Calculated properties

We ran r2SCAN shifted to the HSE06 gap + SOC on rhombohedral Tl2ThU3O12 (R-3m) and found that its energy at which direct absorption first reaches 1 per micrometre is 3.47 eV, its computed E_onset − E_g is 0.17 eV, its energy at which direct absorption first reaches 10 per micrometre is 4.34 eV, its direct absorption coefficient at 589 nm is 0.00 per μm and its theoretical maximum power conversion efficiency of a 0.5 μm thick solar cell from direct absorption is 1.3 %.

We ran r2SCAN shifted to the HSE06 gap on monoclinic KSr(NH2)3 (P21/c) and found that its energy at which direct absorption first reaches 1 per micrometre is 3.65 eV, its computed E_onset − E_g is 0.10 eV, its energy at which direct absorption first reaches 10 per micrometre is 5.79 eV, its direct absorption coefficient at 589 nm is 0.00 per μm and its theoretical maximum power conversion efficiency of a 0.5 μm thick solar cell from direct absorption is 0.7 %.

When rhombohedral RbSb(AsO4)2 (R-3) is calculated with r2SCAN shifted to the HSE06 gap, the energy at which direct absorption first reaches 1 per micrometre is 4.97 eV, the computed E_onset − E_g is 0.56 eV, the energy at which direct absorption first reaches 10 per micrometre is 5.55 eV, the direct absorption coefficient at 589 nm is 0.00 per μm and the theoretical maximum power conversion efficiency of a 0.5 μm thick solar cell from direct absorption is 0.0 %.

When rhombohedral Cs4PbBr6 is calculated with r2SCAN+rVV10 shifted to the HSE06 gap, the energy at which direct absorption first reaches 1 per micrometre is 4.78 eV, the computed E_onset − E_g is 0.06 eV, the energy at which direct absorption first reaches 10 per micrometre is 4.92 eV, the direct absorption coefficient at 589 nm is 0.00 per μm and the theoretical maximum power conversion efficiency of a 0.5 μm thick solar cell from direct absorption is 0.0 %.

We ran r2SCAN shifted to the HSE06 gap + SOC on trigonal BaPoTeO6 (P312) and found that its energy at which direct absorption first reaches 1 per micrometre is 3.54 eV, its computed E_onset − E_g is 0.08 eV, its energy at which direct absorption first reaches 10 per micrometre is 3.74 eV, its direct absorption coefficient at 589 nm is 0.00 per μm and its theoretical maximum power conversion efficiency of a 0.5 μm thick solar cell from direct absorption is 1.0 %.

We ran r2SCAN shifted to the HSE06 gap on SrZnOTe (Cmc21) and found that its energy at which direct absorption first reaches 1 per micrometre is 2.93 eV, its computed E_onset − E_g is 0.10 eV, its energy at which direct absorption first reaches 10 per micrometre is 3.84 eV, its direct absorption coefficient at 589 nm is 0.00 per μm and its theoretical maximum power conversion efficiency of a 0.5 μm thick solar cell from direct absorption is 5.2 %.

When tetragonal RaCoCl4 (I41/amd) is calculated with r2SCAN+U+rVV10 shifted to the HSE06 gap, the energy at which direct absorption first reaches 1 per micrometre is 4.81 eV, the computed E_onset − E_g is 0.03 eV, the energy at which direct absorption first reaches 10 per micrometre is 4.90 eV, the direct absorption coefficient at 589 nm is 0.00 per μm and the theoretical maximum power conversion efficiency of a 0.5 μm thick solar cell from direct absorption is 0.0 %.

When Sc(NH3)2Cl3 (P-1) is calculated with r2SCAN+rVV10 shifted to the HSE06 gap, the energy at which direct absorption first reaches 1 per micrometre is 5.66 eV, the computed E_onset − E_g is 0.16 eV, the energy at which direct absorption first reaches 10 per micrometre is 5.82 eV, the direct absorption coefficient at 589 nm is 0.00 per μm and the theoretical maximum power conversion efficiency of a 0.5 μm thick solar cell from direct absorption is 0.0 %.

We ran r2SCAN shifted to the HSE06 gap on rhombohedral BaZn2(AsO4)2 (R-3) and found that its energy at which direct absorption first reaches 1 per micrometre is 5.63 eV, its computed E_onset − E_g is 0.85 eV, its energy at which direct absorption first reaches 10 per micrometre is 5.99 eV, its direct absorption coefficient at 589 nm is 0.00 per μm and its theoretical maximum power conversion efficiency of a 0.5 μm thick solar cell from direct absorption is 0.0 %.

We ran r2SCAN shifted to the HSE06 gap on monoclinic KHoW2O8 (C2/c) (remark: 4f levels left out) and found that its energy at which direct absorption first reaches 1 per micrometre is 5.30 eV, its computed E_onset − E_g is 0.15 eV, its energy at which direct absorption first reaches 10 per micrometre is 5.42 eV, its direct absorption coefficient at 589 nm is 0.00 per μm and its theoretical maximum power conversion efficiency of a 0.5 μm thick solar cell from direct absorption is 0.0 %.

We ran r2SCAN+U shifted to the HSE06 gap on monoclinic Rb2TlFeF6 (P21/c) and found that its energy at which direct absorption first reaches 1 per micrometre is 4.09 eV, its computed E_onset − E_g is 0.06 eV, its energy at which direct absorption first reaches 10 per micrometre is 5.04 eV, its direct absorption coefficient at 589 nm is 0.00 per μm and its theoretical maximum power conversion efficiency of a 0.5 μm thick solar cell from direct absorption is 0.0 %.

We ran r2SCAN shifted to the HSE06 gap on Sr2(HF)2(HF2)2(PF6)F (P4122) and found that its energy at which direct absorption first reaches 1 per micrometre is 10.24 eV, its computed E_onset − E_g is 0.27 eV, its energy at which direct absorption first reaches 10 per micrometre is 11.17 eV, its direct absorption coefficient at 589 nm is 0.00 per μm and its theoretical maximum power conversion efficiency of a 0.5 μm thick solar cell from direct absorption is 0.0 %.